[DFT (PBEsol)] Ca3Y3As2PS3 (Cm) (remark: doubtful: the gap is so narrow that the bands may be inverted): electron effective mass = 0.26 m_e
[r²SCAN with HSE06 band edges] rhombohedral SrAl2Sb2O7 (No. 155), Sb(Al), at the defect's most favorable μ limit (remark: further charges may be stable): formation energy with Fermi level at valence band top (charge +2) = -1.24 eV, formation energy with Fermi level at valence band top (charge +1) = -0.24 eV, formation energy with Fermi level at valence band top (charge 0) = 1.20 eV
[DFT (r2SCAN)] (11-20) rhombohedral Ag2Cu2In surface (No. 166), slab thickness = 10.1 Å: density of states within about 0.2 eV of the Fermi level = 0.365 states/eV per atom
[r²SCAN+rVV10 with HSE06 band edges] Sn2P2Se6 (P21/c), Se vacancy, site 4e at 0.1 0.19 0.94: zero phonon line (hole capture at charge -2) = 1.11 eV, relaxation energy (hole capture at charge -2) = 0.42 eV, mean phonon energy (hole capture at charge -2) = 19 meV, lower bound on the Huang Rhys factor (hole capture at charge -2) = 21.6, classical barrier to nonradiative capture (hole capture at charge -2) = 0.29 eV, emission peak if radiative (hole capture at charge -2) = 0.69 eV
[hybrid DFT (HSE06)] α-Al2O3 (R-3c), Mg on Al's site next to Y on Al's site: binding energy (positive if they attract) (Fermi level at the valence band's top) = 0.22 eV, binding energy (positive if they attract) (Fermi level at mid-gap) = 0.02 eV, binding energy (positive if they attract) (Fermi level at the conduction band's bottom) = 0.02 eV, binding energy (positive if they attract) (between neutral defects) = 0.42 eV
[DFT (r2SCAN)] cubic ScRhIrIn (No. 216): colour CIELAB (L*) = 74, colour CIELAB (a*) = -2, colour CIELAB (b*) = 7, colour CIELAB (C*) = 7
[hybrid DFT (HSE06)] triclinic C15H13ClO5 (No. 2): calculated band gap = 3.2 eV
[DFT (r2SCAN)] Hf3BeN (Cmcm): shear modulus = 108 GPa, Young's modulus = 264 GPa
[DFT (r2SCAN)] cubic Y3GaC (No. 221): formation energy = -0.7 eV/atom
[DFT (r2SCAN)] hexagonal SrGaSi (No. 187): absorption of a small sphere in water (400 to 700 nm) = 12 μm²/μm³, absorption of a small sphere in water (700 to 1350 nm) = 11 μm²/μm³
[SevenNet-0 (machine-learned potential)] tetragonal LaCdAsO (No. 129) (remark: without LO-TO splitting): highest zone-center phonon = 422 cm-1
[hybrid DFT (HSE06)] PtSi3P2 (P1), S on P's site, site 1a at 0.64 0.98 0.76: transition level above valence band (+1/0) = 1.01 eV, transition level below conduction band (+1/0) = 0.01 eV
[DFT (r2SCAN)] S in place of N at the interface of Pt(001) on GaN(0001), 1.42×10¹⁴ per cm² (remark: the reference site may not be converged; a lone dopant may differ; an idealized interface; this method failed its lab check on Si and Ge): segregation energy (from the interior of GaN) = -1.94 eV
[DFT (r2SCAN)] orthorhombic Pb5Sn2Se7 (No. 71), Immm ordered phase, 43% dissimilar pairs: volume = 29 Å³/atom
[DFT (r2SCAN)] chalcopyrite MgSnP2: powder d = 47.9 pm/V, largest d with pump and harmonic polarised alike = 65.5 pm/V, Miller ratio = 0.131 pm/V
[DFT (r2SCAN)] orthorhombic Y3GeC (No. 63): states at the Fermi level = 0.38 per eV per atom
[r²SCAN shifted to the HSE06 gap] tetragonal Nd4Re2O11 (No. 86): refractive index at 589 nm (across c) = 2.57, refractive index at 589 nm (along c) = 2.36
[DFT (r2SCAN)] orthorhombic BaSrGa3 (No. 63): states at the Fermi level per eV per atom of its element (Ba 5d) = 0.71, states at the Fermi level per eV per atom of its element (Sr 4d) = 0.54, states at the Fermi level per eV per atom of its element (Ga 4s) = 0.009, states at the Fermi level per eV per atom of its element (Ga 4p) = 0.67
[hybrid DFT (HSE06)] tetragonal Cu2MgSiTe4 (No. 121): calculated band gap = 1.6 eV
[r²SCAN+rVV10 shifted to the HSE06 gap] 3R-NbS2: refractive index at long wavelengths = 4.48, electronic permittivity = 20.1, refractive index at 589 nm = 2.90, birefringence at long wavelengths = 1.945, birefringence at 589 nm = 0.652, onset of direct absorption at 1 per μm = 0.67 eV
[DFT (r2SCAN)] monoclinic AuZn (No. 10): reflectance (450 nm) = 66 %, reflectance (550 nm) = 66 %, reflectance (633 nm) = 69 %, reflectance (650 nm) = 73 %
[r²SCAN+rVV10 with HSE06 band edges] PtSeS/PtSTe vdW heterojunction (remark: this method failed a lab check: barrier for holes): hole barrier from the lower sheet into the upper = 1.400 eV
[DFT (r2SCAN)] orthorhombic PrInSe2 (No. 38): magnetic moment = 0.5 μB/atom
[DFT (r2SCAN)] orthorhombic Y2NiGe6 (No. 38): mean Bader basin volume (Y) = 15.5 Å³, mean Bader basin volume (Ni) = 14.3 Å³, mean Bader basin volume (Ge) = 21.2 Å³
[DFT (PBEsol)] monoclinic ordered ZnGa1.5Al0.25In1.25 (No. 12): mean distance from Al to its 12 nearest neighbours = 3.056 Å, mean distance from In to its 12 nearest neighbours = 3.027 Å
[DFT (r2SCAN)] orthorhombic PbGe2SSe2 (No. 44), at 4 GPa: onset of strong absorption (10 per μm) = 1.127 eV, reflectance at 589 nm = 54.59 %, refractive index at 589 nm = 5.234, extinction coefficient at 589 nm = 2.691, refractive index at 193 nm = 1.020, extinction coefficient at 193 nm = 1.877
[PBEsol+D3] ZnSiO3 ilmenite, (10-10)-plane biaxial strain: +2%, cell clamped out of plane: calculated smallest direct gap = 3.729 eV
[r²SCAN + spin-orbit coupling] LiCd2InS4 (Cm): valence spin splitting = 0.00 meV, valence spin splitting coefficient α = 0.08 eV Å, conduction spin splitting = 0.00 meV
[r²SCAN+rVV10] tetragonal AgMg2AlTe4 (No. 121): percent change of axes for 1 percent of volume (a) = 0.33, percent change of axes for 1 percent of volume (c) = 0.34
[r²SCAN+rVV10 shifted to the HSE06 gap] monoclinic CePtBr6 (No. 12): calculated onset above band gap = 0.02 eV, onset of direct absorption at 10 per μm = 2.25 eV, direct absorption at 589 nm = 4.6 per μm, efficiency of an ideal solar cell 0.5 μm thick by direct absorption = 26.4 %
[DFT (r2SCAN)] cubic Tm8Ru3Pt21 (No. 225), B(i) (remark: 4f moments left out): binding energy of one added B atom = 2.92 eV, volume that one added B atom takes up = 3.6 Å³, change of the cell's net moment with one B atom added = -2.78 μB
[hybrid DFT (HSE06)] rhombohedral SrNiCuGa (No. 160), Ba(Sr), 1 out of 8: density of states within about 0.4 eV of the Fermi level = 0.414 states/eV per atom